Simulation summary

Formula; Space group; Method; Result
ScInO3; P63/mmc; LDA; "volume of the conventional unit cell 124.6 Å³; number of atoms in the cell 10; volume per atom 12.46 Å³"
Ba4RhAu2; C2/m; r2SCAN; "volume of the conventional unit cell 547.3 Å³; number of formula units Z 2"
NiCu7; I4/mmm; MACE-MPA-0 (machine-learned potential); volume of the conventional unit cell (Z = 2) 190.1 Å³
thallium antimony ditelluride; R-3m; PBE; volume of the conventional unit cell (hexagonal axes, Z = 3) 418.1 Å³